triclinic SiSSe (P1), phosphorus dopant on a selenium site (PSe) (site 1 of 4), 12.5% P-doped by PBEsol → total magnetization of the cell 1 μ_B, max. atomic spin moment m$_{s}$ 0.297 μ_B
tetragonal ZrPd$_{2}$Si$_{2}$ (I4/mmm) by PBEsol → K$_{0}$ 177 GPa
tetragonal Rb$_{2}$NaMnBr$_{6}$ (I4/m) by r2SCAN+U → energy of antiparallel relative to parallel spins with identical cell and atomic positions 7.8 meV per magnetic atom, change in ferromagnetic stabilization energy per 1% increase in volume -0.10 meV per magnetic atom, relative volume difference between parallel and antiparallel spin alignments (parallel minus antiparallel) -0.03 %, local moment size ratio m$_{FM}$/m$_{AFM}$ 1.00
AlNbRu2 (P4/mmm) by MACE-MPA-0 (machine-learned potential) → c$_{44}$ 107.3 GPa, ν$_{H}$ 0.304, speed of sound (longitudinal, polycrystalline) 6.846 km s⁻¹, S-wave velocity of the polycrystalline material 3.631 km s⁻¹, Θ$_{D}$ (elastic) 490.4 K
double perovskite Cs$_{2}$BiInBr$_{6}$ (Fm$\bar{3}$m) by vdW-DF-cx → E$_{f}$ -1.21 eV atom⁻¹
trigonal ordered Ta$_{1.5}$Nb$_{0.5}$C (P3m1) by PBEsol → average volume per atom 13.7 Å³ per atom
trigonal TlAgBaS$_{2}$ (P$\bar{3}$m1) by a learned potential, which relaxed it where DFT didn't → volume of the structure optimised with an ML potential alone 27.30 Å³ per atom, MLIP formation energy of the MLIP-relaxed structure -1.096 eV atom⁻¹, energy above hull after MLIP-only relaxation 27 meV atom⁻¹
monoclinic LaAcAg$_{2}$As$_{4}$ (Cm) by r2SCAN+rVV10 → net magnetic moment μ 0.00 Bohr magnetons per atom
InPaF8 (P-4) by r2SCAN+rVV10 → net magnetic moment μ 0.00 Bohr magnetons per atom
tetragonal ZrIn (P4/nmm), fixed ZrAg cell by PW91+SOC → density of electronic states g(E) within roughly 0.2 eV on either side of the Fermi level 1.172 states/eV per atom, average Fermi velocity 2.978 10⁵ m/s
tetragonal TaBS$_{4}$ (I4$_{1}$/a) by r2SCAN → E$_{f}$ -0.52 eV atom⁻¹
orthorhombic CaSn (Cmcm) by r2SCAN → r2SCAN square-wire resistivity ρ (w = 8 nm, T = 300 K) 58.7 uOhm cm
trigonal TiOF$_{2}$ (P3$_{1}$21) by r2SCAN → density 3.06 g cm⁻³, energy above the lowest-energy combination of other phases -53 meV atom⁻¹, E$_{coh}$ 5.89 eV atom⁻¹ [experimental value: TiOF2 (cubic, Pm-3m): density = 3.09 g/cm³ (X-ray diffraction)]
AlBAs2 (R3m) by PBEsol → unit-cell parameter a 3.678 Å, c-axis length 18.61 Å, density 4.287 g cm⁻³, mean nearest-neighbour distance 2.180 Å, minimum distance from As to its nearest neighbors 2.073 Å, d$_{max}$ from As to its first coordination shell 2.464 Å
InAuPdSn (P3m1) by SevenNet-0 (machine-learned potential) → G$_{VRH}$ 11.40 GPa, E$_{Hill}$ 32.64 GPa, c$_{11}$ 85.94 GPa, c$_{12}$ 76.43 GPa, c$_{13}$ 65.96 GPa, c$_{33}$ 132.5 GPa
rhombohedral ordered Mg$_{0.5}$Hg$_{0.5}$S$_{0.75}$Se$_{0.25}$ (R3m), (11$\bar{2}$0) face, film 8.4 angstroms in thickness by PBE+D3(BJ) → valence band maximum below the vacuum level 6.06 eV
tetragonal Ca$_{2}$Hf$_{2}$Si$_{2}$C (I4/mmm) by r2SCAN → density 5.64 g cm⁻³, energy above the lowest-energy combination of other phases 103 meV atom⁻¹, E$_{coh}$ 5.52 eV atom⁻¹, density of states at the Fermi level 0.16 per eV per atom
Cd2MgS2Se (I-4m2) by PBEsol → E$_{f}$ -0.86 eV atom⁻¹
cubic Rb$_{2}$ZnF$_{6}$ (Fm$\bar{3}$m) by r2SCAN → net magnetic moment μ 0.00 Bohr magnetons per atom
trigonal Pt$_{3}$Se$_{4}$Te$_{2}$ (P3m1), two-dimensional crystal, 2-layer stack by LDA → energy of cleavage 0.61 J/m²
Ni4Nb2O9 (C2/c) by r2SCAN+U → maximum local magnetic moment 1.67 μ_B, magnetization 0.00 T, energy by which FM order is favored over the best competing order -9 meV per magnetic atom
rhombohedral Y$_{2}$PbTiO$_{6}$ (R32) by PBEsol → electron effective mass m* 2.35 mₑ
orthorhombic ZrTi$_{2}$BC$_{2}$ (Cmcm) by r2SCAN → density 5.36 g cm⁻³, energy above the lowest-energy combination of other phases 90 meV atom⁻¹, E$_{coh}$ 6.99 eV atom⁻¹, density of states at the Fermi level 0.28 per eV per atom
monoclinic Ba(OH)$_{2}$·H$_{2}$O (Pm) by PBEsol → density 3.86 g cm⁻³ [experimental value: Ba(OH)2(H2O) (phase not stated): density = 3.743 g/cm³ (298 K)]